Computed values

WFe5Al4 (P4/mmm) was studied in PBEsol+DMFT, where its Sommerfeld coefficient equals 49.57 mJ/(mol K²).
tetragonal Zr2Pt9Ag (#123) was studied in r2SCAN meta-GGA, where its energy above hull (E_hull) equals 8 meV/atom, its cohesive energy of the solid equals 6.21 eV atom⁻¹, its electronic DOS g(EF) equals 0.70 per eV per atom, its γ_band equals 19.7 mJ/(mol K²), its mass per unit volume equals 17.62 g/cc and its ΔEf with SOC equals -0.735 eV atom⁻¹.
monoclinic Ba4Sn5Ge2 (#10) was studied in r2SCAN meta-GGA, where its energy above hull (E_hull) equals 74 meV/atom, its cohesive energy of the solid equals 3.56 eV atom⁻¹, its electronic DOS g(EF) equals 0.51 per eV per atom, its γ_band equals 13.3 mJ/(mol K²), its mass per unit volume equals 5.71 g/cc and its ΔEf with SOC equals -0.634 eV atom⁻¹.
Within r2SCAN, harmonic, at constant volume, K2NiF4-type C2S (Ca2SiO4) is found to have a lattice specific heat at 298 K in the harmonic approximation (r2SCAN) of 126.7 J/(mol K). Measurements on Ca2SiO4 (γ, Pnma) find a heat capacity of 126.8 J/(mol K) (298 K).
trigonal NiPtGeO6 (#163) was studied in r2SCAN+U, where its heat capacity at constant volume (50 K) equals 18.0 J/(mol K), its heat capacity at constant volume (100 K) equals 57.6 J/(mol K), its heat capacity at constant volume (200 K) equals 125.1 J/(mol K), its heat capacity at constant volume (298 K) equals 164.7 J/(mol K), its heat capacity at constant volume (600 K) equals 206.1 J/(mol K) and its heat capacity at constant volume (1000 K) equals 217.8 J/(mol K).
The (110) face of tetragonal MoPt2Cu (#123) (thickness t = 3.9 Å) was studied in PBEsol+DMFT, where its Sommerfeld coefficient equals 11.772 mJ/(mol K²).
Within r2SCAN meta-GGA, ZrPdSn (F-43m) is found to have a heat capacity at constant volume (50 K) of 21.6 J/(mol K), a heat capacity at constant volume (100 K) of 50.4 J/(mol K), a heat capacity at constant volume (200 K) of 67.2 J/(mol K), a heat capacity at constant volume (298 K) of 71.4 J/(mol K), a heat capacity at constant volume (600 K) of 73.8 J/(mol K) and a heat capacity at constant volume (1000 K) of 74.4 J/(mol K).
Within PET-OMAD-S (machine-learned potential), rhombohedral VMo2N3 (#155) is found to have an isotropically averaged linear thermal expansion coefficient (TEC) at 300 K of 6.233 10⁻⁶/K, an overall Grueneisen parameter (T = 300 K) of 1.822, a constant-pressure heat capacity at 300 K of 115.02 J/(mol K) and an entropy at 298.15 K of 96.48 J/(mol K).
Within PBEsol+DMFT, the (11-20) face of trigonal PtNi3Al6 (#156) (thickness t = 4.1 Å) is found to have a Sommerfeld coefficient of 18.88 mJ/(mol K²).
Within r2SCAN meta-GGA, ZrCoPt2 (I4/mmm) is found to have an energy above hull (E_hull) of 66 meV/atom, a cohesive energy of the solid of 6.24 eV atom⁻¹, an electronic DOS g(EF) of 0.40 per eV per atom, a γ_band of 3.80 mJ/(mol K²), a mass per unit volume of 14.42 g/cc and a ΔEf with SOC of -0.786 eV atom⁻¹.
orthorhombic ScAuZn3 (#44) was studied in r2SCAN meta-GGA, where its energy above hull (E_hull) equals 68 meV/atom, its cohesive energy of the solid equals 2.74 eV atom⁻¹, its electronic DOS g(EF) equals 0.35 per eV per atom, its γ_band equals 4.10 mJ/(mol K²), its mass per unit volume equals 8.82 g/cc and its ΔEf with SOC equals -0.385 eV atom⁻¹.
Within r2SCAN meta-GGA, Pd4AgGa (Cmmm) is found to have an energy above hull (E_hull) of 65 meV/atom, a cohesive energy of the solid of 3.98 eV atom⁻¹, an electronic DOS g(EF) of 0.33 per eV per atom, a γ_band of 4.68 mJ/(mol K²) and a mass per unit volume of 11.06 g/cc.